Compound, Space group, Case, Functional, Lattice thermal conductivity κL [W m⁻¹ K⁻¹], Lattice thermal conductivity without isotope scattering [W m⁻¹ K⁻¹], Lattice thermal conductivity of a polycrystal with 100 nm grains [W m⁻¹ K⁻¹], Thermal diffusivity α (lattice only) [mm²/s], CV [MJ/(m³ K)], Cv-weighted anharmonic phonon linewidth as % of frequency
Mn2Te3O8, C2/c, at 300 K, r²SCAN+U, 1.9, 1.9, 1.5, 0.92, 2.07, 3.5
triclinic Li4WO5, "P-1, no. 2", 300 K, DFT (r2SCAN), 2.4, 2.5, 2.0, 0.70, 3.47, 5.9